DFT results

Within r2SCAN+U, NaTaVO₅ (C2/c, #15) is found to have a unit-cell volume (Z = 4) of 419.2 Å³. Ba₄Al₂TaNbO₁₂ (I4/mmm, #139) was studied in MACE-MPA-0 (machine-learned potential), where its volume of the conventional unit cell equals 536.1 Å³, its number of formula units Z equals 2 and its volume per atom equals 13.40 Å³. Within r2SCAN+D3(BJ), Ti₂MoNbRu₄ (P4/mmm, #123) is found to have a volume of the unit cell (8 atoms) of 117.3 Å³ and a volume per atom of 14.66 Å³. WS₂ (P6₃/mmc, #194) was studied in PET-MAD-S 1.6+D3(BJ) (machine-learned potential), where its unit cell volume (Z = 2) equals 107.8 Å³. Within r2SCANh, Na₂Ti₆O₁₃ (C2/m, #12) is found to have a volume of the unit cell (42 atoms) of 507.8 Å³. Within PBEsol, CeCuSi (P6₃/mmc, #194) is found to have a conventional cell volume of 114.3 Å³, a number of atoms in the cell of 6 and a volume per atom of 19.05 Å³. Within r2SCAN, Sc4MgCdS8 (F-43m) is found to have a conventional cell volume of 1235 Å³ and a number of formula units Z of 4. V₂In₇C (R3̄m, #166) was studied in r2SCAN, where its unit cell volume (hexagonal axes) equals 623.1 Å³ and its number of atoms in the cell equals 30. Within MACE-MPA-0 (machine-learned potential), Pb4MoWCr2O12 (I4/mmm) (remark: not the ground state) is found to have a unit cell volume (40 atoms) of 525.5 Å³. Er₃Ni₁₉B₁₀ (C2/m, #12) was studied in r2SCAN, where its conventional cell volume (Z = 2) equals 641.9 Å³. NaBC2O6 (C2221) was studied in r2SCAN, where its unit cell volume equals 464.4 Å³ and its number of formula units Z equals 4. YPdAs (F4̄3m, #216) was studied in rSCAN, where its volume of the unit cell equals 255.3 Å³ and its number of formula units Z equals 4. LaLuBi₂O₆ (R3, #146) was studied in r2SCAN+D4, where its volume of the conventional unit cell (hexagonal axes, Z = 3) equals 480.3 Å³. Within PET-MAD-S 1.6 (machine-learned potential), PbZnSeTe (R3m, #160) is found to have a unit cell volume (hexagonal axes) of 350.1 Å³, a number of atoms in the cell of 12 and a volume per atom of 29.17 Å³. Ce₂In₅Bi (I4/mmm, #139) was studied in r2SCAN, where its cell volume V equals 430.9 Å³ and its number of formula units Z equals 2. Within r2SCAN, Y₃Zn₆Ga₅ (Immm, #71) is found to have a cell volume of 499.5 Å³ and a number of formula units Z of 2. Bi₄SOSe₂Cl₄ (Cm, #8) was studied in r2SCAN+D3(BJ), where its volume of the conventional unit cell equals 650.6 Å³ and its number of formula units Z equals 2. Within r2SCAN, Sr₄S₃ (P3̄m1, #164) is found to have a unit cell volume of 2445 Å³ and a number of formula units Z of 11. Within r2SCAN, LiBiTe2 (P4mm) is found to have a conventional cell volume (Z = 1) of 125.7 Å³. Within r2SCAN, Sc₃Sb₂S (Immm, #71) is found to have a volume of the unit cell (12 atoms) of 274.1 Å³. δ-ZrH₂ was studied in PET-MAD-S 1.6 (machine-learned potential), where its unit-cell volume (Z = 4) equals 113.2 Å³. Ga₂AlSbAs₂ (I4̄m2, #119) was studied in PBEsol+D3(BJ), where its cell volume V equals 288.7 Å³ and its number of formula units Z equals 2. Within r2SCAN+rVV10, Tl₂TeCl₆ (Fm3̄m, #225) is found to have a conventional cell volume (36 atoms) of 1001 Å³ and a volume per atom of 27.80 Å³. Within r2SCAN, Na₃SrW₄O₇N₅ (P1, #1) is found to have a conventional cell volume of 239.8 Å³ and a number of formula units Z of 1.